## alpha′-Ga₂S₃ (Cc), negative charge carriers (e⁻)
r²SCAN+SOC results
(S²σ/τ)_max at T = 300 K subject to abs(S) ≥ 100 μV/K: 2.2 ×10¹⁰ W/(m K² s)
(S²σ/τ)_max at T = 600 K subject to abs(S) ≥ 100 μV/K: 6.2 ×10¹⁰ W/(m K² s)

## CdAlAsSe (R3m), p-type conduction
HSE06+SOC results
(S²σ/τ)_max at T = 300 K subject to abs(S) ≥ 100 μV/K: 5.7 ×10¹⁰ W/(m K² s)
(S²σ/τ)_max at T = 600 K subject to abs(S) ≥ 100 μV/K: 23 ×10¹⁰ W/(m K² s)

## Mg₂TaN₃ (Cmc2₁), negative charge carriers (e⁻)
HSE06+SOC results
maximum power factor per unit relaxation time (PF/τ) at 300 K: 7.4 ×10¹⁰ W/(m K² s)
maximum power factor per unit relaxation time (PF/τ) at 600 K: 22 ×10¹⁰ W/(m K² s)
maximum power factor per unit relaxation time (PF/τ) at 900 K: 35 ×10¹⁰ W/(m K² s)

## La₂Zn₆Ge₃ (P-62m), p-type conduction
HSE06+SOC results
maximum power factor per unit relaxation time (PF/τ) at 300 K: 10 ×10¹⁰ W/(m K² s)
maximum power factor per unit relaxation time (PF/τ) at 600 K: 26 ×10¹⁰ W/(m K² s)
maximum power factor per unit relaxation time (PF/τ) at 900 K: 32 ×10¹⁰ W/(m K² s)

## Ba(IO₃)₂ (C2/c), negative charge carriers (e⁻)
HSE06+SOC results
maximum power factor per unit relaxation time (PF/τ) at 300 K: 14 ×10¹⁰ W/(m K² s)
maximum power factor per unit relaxation time (PF/τ) at 600 K: 28 ×10¹⁰ W/(m K² s)
maximum power factor per unit relaxation time (PF/τ) at 900 K: 37 ×10¹⁰ W/(m K² s)

## Ca₅Te₄Se (Immm), negative charge carriers (e⁻)
r²SCAN+SOC results
maximum power factor per unit relaxation time (PF/τ) at 300 K: 9.6 ×10¹⁰ W/(m K² s)
maximum power factor per unit relaxation time (PF/τ) at 600 K: 27 ×10¹⁰ W/(m K² s)
maximum power factor per unit relaxation time (PF/τ) at 900 K: 49 ×10¹⁰ W/(m K² s)

## Cu₃Mg₂SbO₆ (R-3c), negative charge carriers (e⁻)
r²SCAN+SOC results
maximum power factor per unit relaxation time (PF/τ) at 300 K: 3.4 ×10¹⁰ W/(m K² s)
maximum power factor per unit relaxation time (PF/τ) at 600 K: 9.7 ×10¹⁰ W/(m K² s)
maximum power factor per unit relaxation time (PF/τ) at 900 K: 16 ×10¹⁰ W/(m K² s)

## PtGeSe₃ (C2/m), negative charge carriers (e⁻)
HSE06+SOC results
maximum power factor per unit relaxation time (PF/τ) at 300 K: 8.7 ×10¹⁰ W/(m K² s)
maximum power factor per unit relaxation time (PF/τ) at 600 K: 21 ×10¹⁰ W/(m K² s)
maximum power factor per unit relaxation time (PF/τ) at 900 K: 33 ×10¹⁰ W/(m K² s)

## SnGeO₄ (I4₁md), negative charge carriers (e⁻)
HSE06+SOC results
maximum power factor per unit relaxation time (PF/τ) at 300 K: 2.1 ×10¹⁰ W/(m K² s)
maximum power factor per unit relaxation time (PF/τ) at 600 K: 5.7 ×10¹⁰ W/(m K² s)
maximum power factor per unit relaxation time (PF/τ) at 900 K: 10 ×10¹⁰ W/(m K² s)

## diopside (CaMgSi2O6) (C2/c), holes
r²SCAN+SOC results
maximum power factor per unit relaxation time (PF/τ) at 300 K: 12 ×10¹⁰ W/(m K² s)
maximum power factor per unit relaxation time (PF/τ) at 600 K: 19 ×10¹⁰ W/(m K² s)
maximum power factor per unit relaxation time (PF/τ) at 900 K: 20 ×10¹⁰ W/(m K² s)

## LaYO₃ (Ibca), negative charge carriers (e⁻)
HSE06+SOC results
maximum power factor per unit relaxation time (PF/τ) at 300 K: 3.1 ×10¹⁰ W/(m K² s)
maximum power factor per unit relaxation time (PF/τ) at 600 K: 8.0 ×10¹⁰ W/(m K² s)
maximum power factor per unit relaxation time (PF/τ) at 900 K: 12 ×10¹⁰ W/(m K² s)

## BaGe (Cmcm), holes
HSE06+SOC results
maximum power factor per unit relaxation time (PF/τ) at 300 K: 0.50 ×10¹⁰ W/(m K² s)
maximum power factor per unit relaxation time (PF/τ) at 600 K: 1.7 ×10¹⁰ W/(m K² s)
maximum power factor per unit relaxation time (PF/τ) at 900 K: 1.9 ×10¹⁰ W/(m K² s)